Calculated properties

formula; space group; case; theory; result
Al2ZrO5; Cmcm; -; r2SCAN; "lowest q = 0 optical phonon frequency ν_opt (minus sign if imaginary) -55.17 cm-1; one-third of the trace of the high-frequency dielectric tensor 3.441; mean long-wavelength refractive index 1.855"
SrMgPtGe2; I-4m2; +1.5% biaxial strain in the (001) plane; PBEsol; lowest q = 0 optical phonon frequency ν_opt (minus sign if imaginary) 66.33 cm-1
RhCu8; I4/mmm; -; GFN1-xTB (tight binding); lowest q = 0 optical phonon frequency ν_opt (minus sign if imaginary) 86.58 cm-1
LaGa2Si2; P-3m1; -; WC; lowest q = 0 optical phonon frequency ν_opt (minus sign if imaginary) 84.34 cm-1